compound  symmetry  theory  result
VAl2  P6/mmm  DFT (PBEsol)  unit cell volume (Z = 1) 43.20 Å³; volume per atom 14.40 Å³
Sr9Sn3N2  P-3m1  r²SCAN+rVV10  unit-cell volume (Z = 1) 430.9 Å³; volume per atom 30.78 Å³
InAu3  P-3m1  vdW-DF  unit cell volume (4 atoms) 84.32 Å³
NiCoGe  Pnma  DFT (r2SCAN)  volume of the conventional unit cell (Z = 4) 137.8 Å³; volume per atom 11.48 Å³
Fe2Ca2P2CN  Imma  r²SCAN+rVV10  cell volume V 444.5 Å³; number of formula units Z 4
ReP2O7  Pnnm  DFT (r2SCAN)  unit-cell volume (20 atoms) 291.8 Å³
Ba2TaMoN5  Cmc21  DFT (r2SCAN)  volume of the conventional unit cell (36 atoms) 601.9 Å³
Hg2TeO3  Pma2  rVV10  unit cell volume (12 atoms) 244.3 Å³; volume per atom 20.36 Å³
Sr3PtO4  I4/mmm  hybrid DFT (HSE06)  unit cell volume (Z = 2) 250.9 Å³
CoFeBaP2  C2  DFT (PBEsol)  conventional cell volume 512.9 Å³; number of atoms in the cell 30
Pt3Rb4S5  P6_3/mcm  DFT (r2SCAN)  unit cell volume 1300 Å³; number of formula units Z 4
MoW2Ta  Immm  MS-PBEl  unit-cell volume 128.9 Å³; number of atoms in the cell 8; volume per atom 16.11 Å³
ZnLa3N  Pm-3m  r²SCAN+rVV10  unit cell volume (Z = 1) 129.3 Å³
Sn3Sb4  P6_3/m  PET-OMAD-S (machine-learned potential)  unit cell volume (14 atoms) 506.0 Å³; volume per atom 36.14 Å³
ZnCu2SiTeS3  Cm  DFT (r2SCAN)  volume of the conventional unit cell 317.3 Å³; number of formula units Z 2
Pd2AuAgSn4  P-3m1  mBEEF  conventional cell volume (Z = 1) 167.5 Å³